We ran PBEsol+DMFT on NbAg3 [Fm-3m] and found that its electronic heat capacity coefficient γ is 4.660 mJ/(mol K²).
When K2CdP2O7 [C2/c] is calculated with DFT-r2SCAN, the isochoric heat capacity (50 K) is 53 J/(mol K), the isochoric heat capacity (100 K) is 114 J/(mol K), the isochoric heat capacity (200 K) is 176 J/(mol K), the isochoric heat capacity (298 K) is 212 J/(mol K), the isochoric heat capacity (600 K) is 264 J/(mol K) and the isochoric heat capacity (1000 K) is 284 J/(mol K).